Calculated properties

When LaTaO4 (space group Pbcm) is calculated with r2SCAN meta-GGA, the unit cell volume is 664.8 Å³ and the number of atoms in the cell is 48. We ran r2SCAN+rVV10 on TiPdPb (space group F-43m) and found that its unit cell volume (12 atoms) is 243.5 Å³.